At the BEEF-vdW level, MoZrSnSe6 (R3) shows a cell volume (hexagonal axes, 27 atoms) of 736.0 Å³.

According to r2SCAN+rVV10, Rh₄AcRbAs₄ (P4/mmm, no. 123) has a conventional cell volume of 210.8 Å³, a number of atoms in the cell of 10 and a volume per atom of 21.08 Å³.

At the r2SCAN+D4 level, AlOI (Pca2₁, no. 29) shows a volume of the unit cell (12 atoms) of 273.7 Å³.

At the BLYP level, PtRuTa₂ (I4/mmm, no. 139) shows a unit cell volume (Z = 2) of 134.4 Å³.

According to DFT (LDA), tetragonal PtS has a conventional cell volume of 71.52 Å³ and a number of formula units Z of 2.

According to vdW-DF-cx, beta-ZrBaF₆ (remark: doubtful: it relaxed to a cell whose proportions differ from the given one's by over 8%) has a conventional cell volume (Z = 4) of 459.8 Å³.

At the vdW-DF level, antifluorite Na₂Se shows a conventional cell volume of 334.4 Å³ and a number of formula units Z of 4.

According to DFT-r2SCAN, Y3Rh6Si5 (Pmmn) has a cell volume V (Z = 2) of 469.8 Å³.

According to r2SCANh, TiNaOF₃ (P2₁/c, no. 14) has a cell volume V (Z = 4) of 304.3 Å³ and a volume per atom of 12.68 Å³.

At the MACE-MPA-0 (machine-learned potential) level, silver subfluoride (Ag₂F) shows a volume of the unit cell of 46.13 Å³ and a number of formula units Z of 1.

According to GFN1-xTB (tight binding), ordered In₀.₂₅Al₀.₇₅P (P4̄m2, no. 115) has a unit cell volume (8 atoms) of 181.8 Å³.

At the DFT-PBEsol level, CaNaClBr₂ (Cmcm, no. 63) shows a unit-cell volume of 541.2 Å³ and a number of formula units Z of 4.

According to PET-OMat-S (machine-learned potential), InAlSc₂N₄ (C2, no. 5) has a cell volume V of 358.2 Å³, a number of formula units Z of 4 and a volume per atom of 11.20 Å³.

According to DFT-PBEsol, SnTa₂ZrC₂ (R3̄m, no. 166) has a conventional cell volume (hexagonal axes) of 1079 Å³, a number of atoms in the cell of 72 and a volume per atom of 14.99 Å³.

At the DFT-PBE level, Al₃Rh₂Ru (P3̄m1, no. 164) shows a unit cell volume of 80.76 Å³, a number of atoms in the cell of 6 and a volume per atom of 13.46 Å³.

At the DFT-r2SCAN level, GaY (Cmcm, no. 63) shows a cell volume V of 191.1 Å³ and a number of atoms in the cell of 8.

At the HSE06+D3 level, SiSbTe₃ (R3̄, no. 148) shows a volume of the unit cell (hexagonal axes, 30 atoms) of 971.6 Å³.

At the DFT-r2SCAN level, Li2MgTiO4 (I-4m2) shows a conventional cell volume of 141.8 Å³ and a number of atoms in the cell of 16.

According to DFT-r2SCAN, zinc-blende Sn₀.₅Ge₀.₅ has a cell volume V of 230.2 Å³, a number of atoms in the cell of 8 and a volume per atom of 28.77 Å³.

According to DFT-r2SCAN, Hf₂PSe (R3m, no. 160) has a unit cell volume (hexagonal axes, 12 atoms) of 226.3 Å³ and a volume per atom of 18.86 Å³.

At the rev-vdW-DF2 level, As₈F₂Cl₁₈ (P1̄, no. 2) shows a conventional cell volume (28 atoms) of 831.9 Å³.

At the r2SCAN+rVV10 level, PbFeO₄B (Pnma, no. 62) shows a conventional cell volume of 344.7 Å³, a number of atoms in the cell of 28 and a volume per atom of 12.31 Å³.

At the DFT-PBE level, Ni₂IrFe (Pmm2, no. 25) shows a unit cell volume of 97.29 Å³, a number of formula units Z of 2 and a volume per atom of 12.16 Å³.

At the r2SCAN+rVV10 level, GaInZnSe₄ (I4̄, no. 82) shows a unit-cell volume of 353.4 Å³, a number of atoms in the cell of 14 and a volume per atom of 25.24 Å³.